Computed values

CsGaAsH [P3m1] was studied in DFT (r2SCAN), where its unit cell volume (4 atoms) equals 98.29 Å³ and its volume per atom equals 24.57 Å³.

Within DFT (r2SCAN), Sr3Fe2O7 (strontium iron oxide) [No. 139] is found to have a unit cell volume of 294.7 Å³ and a number of formula units Z of 2.